{"formula": "BiFePaO5", "sg": "C2/c", "xc": "r2SCAN+U", "n(Bi 6s) per atom summed over filled states": 1.8, "DOS-weighted average of E − E_VBM over occupied Bi 6s states [eV]": -9.45, "n(Bi 6p) per atom summed over filled states": 1.3, "DOS-weighted average of E − E_VBM over occupied Bi 6p states [eV]": -4.80, "n(Fe 3d) per atom summed over filled states": 6.1, "DOS-weighted average of E − E_VBM over occupied Fe 3d states [eV]": -3.55}